With PBEsol+SOC, we obtain for LiCeSn2 (space group Cmcm) (remark: other calculations of this phase find no net moment) a total spin moment of 0.87 μB/formula unit. Calculations on LiYAuGe2 (space group I-4m2) with r²SCAN yield a total spin moment of 0.00 μB/formula unit.